[DFT-PBE] hexagonal Au1 In1 Yb1 (P6̄2m): net magnetization = 0.00 Bohr magnetons per atom
[r²SCAN+rVV10] cubic Ba7 Cl16 Pb1 (Fm3̄m): net magnetization = 0.00 Bohr magnetons per atom
[r²SCAN+U+rVV10] monoclinic As1 Br5 Mn4 (C2): mass per unit volume = 3.92 g/cm³, formation energy with respect to competing phases = 40 meV/atom
[DFT-r2SCAN] rhombohedral As6 Rb3 Sb1 (R3): cell volume per atom = 41.0 Å3/atom
[DFT-r2SCAN] tetragonal B2 C1 Er1 Pt2 (I4/mmm): bulk modulus K = 221 GPa
[DFT-r2SCAN] tetragonal Lu1 Na1 O8 Re1 Ta1 (I4̄): net magnetization = 0.00 Bohr magnetons per atom
[DFT-r2SCAN] cubic Hf1 Mo2 Pa1 (Fm3̄m): cell volume per atom = 19.1 Å3/atom
[DFT (LDA)] tetragonal B3 N2 Sb1 (I4̄m2): density of states within about 0.2 eV of the Fermi energy = 0.193 states/eV per atom
[PBE+D3(BJ)] Janus SnSSe, nanosheet, 1-layer-thick film: energy of cleavage = 0.34 J m-2
[DFT-r2SCAN] hexagonal Al1 K2 Nb1 O5 (P6̄m2): net magnetization = 0.00 Bohr magnetons per atom
[HSEsol] tetragonal ordered ZnSe₀.₅S₀.₅ (I4̄2d): net magnetization = 0.00 Bohr magnetons per atom
[VASP (PBE)] neutral SV center in 3C-SiC (cap C, side Ge, back Ge) under (−2, +2, +2)% strain: spin-Hamiltonian parameter D = 1763 MHz, rhombic fine-structure parameter E = 6.84 MHz, a_iso(¹³C) at C1 = 60.9 MHz, ¹³C dipolar hyperfine coupling b at C1 = 18.5 MHz